Simulation summary

When a S vacancy defect (VS) in AgPS (#62) (in the growth that favours it most) is calculated with r2SCAN with HSE06 band edges, the formation energy with Fermi level at valence band top (charge 0) is 0.78 eV, the formation energy with Fermi level at valence band top (charge -1) is 2.04 eV and the formation energy with Fermi level at valence band top (charge -2) is 3.51 eV.
When half-Heusler HoPtSb (at 300 K) is calculated with DFT-r2SCAN, the frequency below which heat is carried (50%) is 55 cm-1 and the frequency below which heat is carried (90%) is 130 cm-1.
When Pt2S3Se3Ta (#8) is calculated with r2SCAN+D3(BJ), the energy of formation is -0.61 eV/atom.
When GeRb4S6Tc (#1) is calculated with r2SCAN+rVV10 shifted to the HSE06 gap, the refractive index at 589 nm (at 8° from a) is 2.21, the refractive index at 589 nm (at 34° from c) is 2.47 and the refractive index at 589 nm (at 23° from b) is 2.53.
When a Rb vacancy defect (VRb) in O2RbY (#166) is calculated with r2SCAN with HSE06 band edges (remark: further charges may be stable), the unpaired electrons (charge 0) is 1 and the unpaired electrons (charge -1) is 0.00.
We ran HSE12s on the (110) surface of CrZn4 (I4/m) (12.6 Å film) and found that its net moment is 0.80 μB/atom.
We ran r2SCAN+U on scheelite CrErO4 and found that its Neel temperature without 4f moments is 7.5 K, its mean field temperature without 4f moments is 10 K, its Curie Weiss temperature without 4f moments is 4.8 K, its magnon bandwidth is 11 meV, its fastest magnon speed is 1.2 km/s and its slowest magnon speed is 0.96 km/s.
When YGaB2O6 (R-3) is calculated with MACE-MPA-0+D3(BJ) (machine-learned potential) (remark: without LO-TO splitting), the top optical phonon is 1195 cm-1.
We ran DFT-r2SCAN on Mo6Nb5Zr (#71) and found that its states at the Fermi level per eV per atom of its element (Zr 4d) is 0.56, its states at the Fermi level per eV per atom of its element (Nb 4d) is 0.41 and its states at the Fermi level per eV per atom of its element (Mo 4d) is 0.66.
When BaGeLi2S2Se2 (#42) is calculated with DFT-r2SCAN, the hole mass (harmonic mean over directions) is 0.901 m_e.
When ordered Mg0.5Zn0.5Zr (#8) is calculated with DFT-r2SCAN, the nearest neighbours (Mg–Zn) is 2.70 Å and the nearest neighbours (Zr–Zn) is 2.89 Å.
We ran DFT-r2SCAN on Co3Ge2Sc (#191) and found that its quadrupole coupling size (Co) is 46.2 MHz, its highest NQR line (Co) is 9.18 MHz, its field gradient Vzz (Ge) is -12.0 ×10²¹ V/m², its field gradient's asymmetry (Ge) is 0.12, its quadrupole coupling size (Ge) is 57.0 MHz and its highest NQR line (Ge) is 9.49 MHz.